| Compound | Symmetry | Theory | Superconducting critical temperature T_c from the isotropic Eliashberg equations [K] |
|---|---|---|---|
| ScZrRu2 | Fm-3m | isotropic Eliashberg theory in PBEsol | 0.0 |
| orthorhombic Sr2Zn5Al5 | Pmmm, no. 47 | isotropic Eliashberg theory in r2SCAN | 0.4 |
| orthorhombic Ni3Be2Si4 | Imm2, no. 44 | isotropic Eliashberg theory in r2SCAN | 5.3 |
| trigonal YSc2S3 | P-3m1, no. 164 | isotropic Eliashberg theory in r2SCAN | 7.0 |
| Hf3Os | I-42m | isotropic Eliashberg theory in PBEsol | 7.5 |
| tetragonal ZrMo2Al4 | I4/mmm, no. 139 | isotropic Eliashberg theory in r2SCAN | 0.0 |